Sr2TeCl2 in R-3m / rev-vdW-DF2 / mean electron effective mass 0.58 electron masses
ScLa3O6 in R-3 / r2SCAN meta-GGA / mean electron effective mass 0.88 electron masses
Ag2InAlSe4 in I-4 / r2SCAN+rVV10 / mean electron effective mass 0.13 electron masses
Sr2PN3 in Cmcm / r2SCAN meta-GGA / mean electron effective mass 0.73 electron masses
Zn2(O2)F4 in C2/m / r2SCAN+rVV10 / mean electron effective mass 7.30 electron masses
C4H8N10O8 in P-1, at 6 GPa / r2SCAN+rVV10 (remark: doubtful) / mean electron effective mass 3.73 electron masses
Ru2CaO6 in Pnma / r2SCAN meta-GGA / mean electron effective mass 1.20 electron masses
YCmS3 in Cmcm / r2SCAN meta-GGA / mean electron effective mass 0.62 electron masses
ordered Sn0.75Ge0.25Se2 in C2 / r2SCAN meta-GGA / mean electron effective mass 0.28 electron masses
Te2SeO7 in Pmn21 / rVV10 / mean electron effective mass 1.28 electron masses
PdSrO3 in R-3c / r2SCAN meta-GGA / mean electron effective mass 1.50 electron masses
FeNa4H6 in P4/mnc / r2SCAN meta-GGA / mean electron effective mass 1.00 electron masses
TiLiCs2Cl6 in Immm / r2SCAN+U+rVV10 / mean electron effective mass 3.90 electron masses
Ta2AlScO8 in I-4 / r2SCAN meta-GGA (remark: doubtful) / mean electron effective mass 1.42 electron masses
Ga2Te5 in I4/m, [001]–[100] shear strain: +2.25% / DFT (PBEsol) (remark: doubtful) / mean electron effective mass 0.15 electron masses
Sr2HfZrO6 in I4/m / WC / mean electron effective mass 0.64 electron masses